compound; symmetry; theory; remark; result
CuZnGeO4; Pccm, No. 49; DFT-r2SCAN; -; cell volume (14 atoms) 177.7 Å³
InGaNAs; P3m1, No. 156; DFT-PBEsol; -; "volume of the conventional unit cell 74.38 Å³; number of formula units Z 1; volume per atom 18.59 Å³"
Sc3AlN4; P4/mmm, No. 123; DFT-PBE; -; "cell volume 87.16 Å³; number of formula units Z 1"
NaBeSb; P4/nmm, No. 129; DFT-HSE06; -; "unit cell volume 127.4 Å³; number of formula units Z 2"
Ac4Se3STe2; Cm, No. 8; DFT-r2SCAN; -; cell volume (20 atoms) 710.3 Å³
Mn2AgSnTe4; I-42m, No. 121; DFT-r2SCAN; -; "unit cell volume 534.4 Å³; number of formula units Z 2"
MnSnS4; P2/m; rVV10; -; "cell volume V (6 atoms) 124.2 Å³; volume per atom 20.70 Å³"
GdSbO4; P2/c; DFT-HSE06; -; "cell volume V 155.6 Å³; number of atoms in the cell 12"
Li2GeO3; Cmc21, No. 36; rigid-ion Morse (force field); -; "unit cell volume 264.1 Å³; number of formula units Z 4; volume per atom 11.00 Å³"
LaNi2P2; P4/nmm, No. 129; DFT-r2SCAN; -; volume of the unit cell (10 atoms) 154.2 Å³
Sr2InBi5; Cmmm; DFT-PBEsol; -; cell volume (Z = 2) 486.9 Å³
Hf3Ta9In10; C2/m, No. 12; SevenNet-0 (machine-learned potential); -; "volume of the conventional unit cell 926.3 Å³; number of formula units Z 2; volume per atom 21.05 Å³"
In4GaAs5; I4/m; DFT-r2SCAN; -; "volume of the conventional unit cell 444.1 Å³; number of formula units Z 2"
Sc2GeTe; P63/mmc, No. 194; revTPSS; -; "unit cell volume (8 atoms) 180.5 Å³; volume per atom 22.56 Å³"
Sc6Pt4AlGa; C2/m, No. 12; DFT-PBEsol; -; "conventional cell volume 440.8 Å³; number of formula units Z 2"
AlPGeS; P3m1; r2SCAN+D3(BJ); -; "unit cell volume 87.50 Å³; number of atoms in the cell 4"
Cs2CdFe3F12; C2/m, No. 12; r2SCAN+U; -; volume of the unit cell (Z = 2) 600.8 Å³
VFePt; Cmcm, No. 63; DFT-r2SCAN; -; conventional cell volume (12 atoms) 165.7 Å³
Au2GeTe3; Cmc21, No. 36; rVV10; doubtful: the cells may differ in a second way, such as a distortion that only some of them made, so their differences needn't come from the stated change; "unit cell volume (24 atoms) 770.4 Å³; volume per atom 32.10 Å³"
beta-MnB; -; DFT-PBE; -; "cell volume V 66.64 Å³; number of atoms in the cell 8; volume per atom 8.330 Å³"
Ge4SSe3; Pm, No. 6; rev-vdW-DF2; -; "conventional cell volume 183.6 Å³; number of formula units Z 1"
CsTaF6; R-3, No. 148; DFT-HSE06; -; "unit cell volume (hexagonal axes) 483.6 Å³; number of atoms in the cell 24"
Hf2FeIr; P4/mmm, No. 123; DFT-r2SCAN; -; "unit cell volume 66.24 Å³; number of atoms in the cell 4"
ZnScGaO4; R3m, No. 160; SevenNet-l3i5 (machine-learned potential); -; cell volume V (hexagonal axes, 21 atoms) 245.0 Å³
Ca2NbN3; C2/c, No. 15; HSEsol; -; "cell volume V 359.1 Å³; number of atoms in the cell 24"
TlBa2LaF8; I-4m2, No. 119; DFT-r2SCAN; -; "conventional cell volume 457.7 Å³; number of atoms in the cell 24"
ScNbBO; Pmmn, No. 59; DFT-PBE; -; volume of the conventional unit cell (Z = 4) 183.2 Å³
GeSi2O6; I-42d, No. 122; DFT-r2SCAN; -; "cell volume V 542.9 Å³; number of atoms in the cell 36"
Sr4InSi; C2/c, No. 15; DFT-r2SCAN; -; unit cell volume (24 atoms) 919.9 Å³
La2GaAl; R3m, No. 160; r2SCAN+D3(BJ); -; "volume of the conventional unit cell (hexagonal axes) 307.7 Å³; number of formula units Z 3; volume per atom 25.64 Å³"
Hf2S; P63/mmc, No. 194; DFT-PBEsol; -; "unit-cell volume 113.1 Å³; number of formula units Z 2"
RuNiGe2; P21, No. 4; DFT-PBE; -; "unit-cell volume (Z = 2) 110.5 Å³; volume per atom 13.81 Å³"